Computed values

formula & symmetry & functional & electron Frohlich coupling & mean longitudinal polar phonon [meV] \\
\hline
PdP₂O₆ & No. 53 & DFT-r2SCAN & 4.04 & 98 \\